DFT results

LDA gives HfPt2S6 (#162) a CBM effective mass of 0.92 m_e.
GGA-PBEsol gives Al3PAs2 (#119) (remark: doubtful) a CBM effective mass of 0.32 m_e.
r²SCAN+rVV10 predicts that C11H15N3O7 (#2) has a CBM effective mass of 10.00 m_e.
r²SCAN predicts that ordered CoPTe0.625Se0.375 (#1) (-2% biaxial strain in the (001) plane) has a CBM effective mass of 1.33 m_e.
r²SCAN+U gives ZnCrP2O7 (#2) a CBM effective mass of 0.54 m_e.
r²SCAN predicts that Ag2GeF6 (#14) has a CBM effective mass of 0.50 m_e.
r²SCAN+rVV10 gives C17H18N2O (P-1) a CBM effective mass of 12.00 m_e.
r²SCAN gives LuCoGaO4 (#8) (at 3 GPa) a CBM effective mass of 0.40 m_e.
r²SCAN+U gives CaLaCrTiO6 (#7) a CBM effective mass of 1.30 m_e.
LDA gives fcc Ar (Fm-3m) (at 3 GPa) a CBM effective mass of 0.45 m_e. Experimentally, Ar (solid, Fm-3m) at ambient pressure has an electron mass of 0.5 m_e (from Wannier series of Xe impurity, impurity exciton spectra).
r²SCAN gives SbVO4 (#141) (remark: doubtful) a CBM effective mass of 0.82 m_e.
r²SCAN+U gives BaTmCo4O7 (P1) a CBM effective mass of 13.00 m_e.
r²SCAN predicts that Ca2Te3O8 (#2) has a CBM effective mass of 1.90 m_e.
r²SCAN gives olivine Mn2GeS4 a CBM effective mass of 1.50 m_e.
r²SCAN predicts that Li4TlSbO6 (#12) has a CBM effective mass of 0.36 m_e.
GGA-PBEsol gives ordered Mg0.4Cd0.4Hg0.2Te (#8) (-1% biaxial strain in the (001) plane) a CBM effective mass of 0.09 m_e.
r²SCAN+rVV10 predicts that C23H28N2O5 (#5) has a CBM effective mass of 1.80 m_e.
HSE06+D3 predicts that C5H9F4Hg2NO2 (#1) has a CBM effective mass of 1.33 m_e.
AM05 predicts that KCO2H (#63) (+1% biaxial strain in the (100) plane) has a CBM effective mass of 2.09 m_e.
rVV10 predicts that C11H15CuCl2N2O2 (#1) (at 1 GPa) (remark: doubtful: the cell isn't fully relaxed) has a CBM effective mass of 5.46 m_e.
r²SCAN predicts that Sr6CrN5 (#193) has a CBM effective mass of 1.00 m_e.
r²SCAN+rVV10 predicts that NaNpBr5 (#15) has a CBM effective mass of 16.00 m_e.
r²SCAN predicts that LiSi2N3 (Cmc21) has a CBM effective mass of 0.78 m_e.
GGA-PBEsol gives KRbLaBiSe4 (#10) (remark: doubtful) a CBM effective mass of 0.29 m_e.